Calculated properties

* amorphous Ba0.9Lu0.1O1.05 on 4H-SiC: r2SCAN with hybrid band edges (remark: a learned potential made the glass; this method failed a lab check: barrier for electrons) conduction band offset (Ba0.9Lu0.1O1.05 relative to 4H-SiC) -0.508 eV
* Er3InN (Pm-3m): r2SCAN number of 5d electrons per erbium atom in filled states 1.9, centre of gravity of the occupied Er 5d states with respect to the Fermi energy -2.57 eV, number of 5s electrons per indium atom in filled states 1.1, centre of gravity of the occupied In 5s states with respect to the Fermi energy -6.24 eV, number of 5p electrons per indium atom in filled states 2.6, centre of gravity of the occupied In 5p states with respect to the Fermi energy -2.06 eV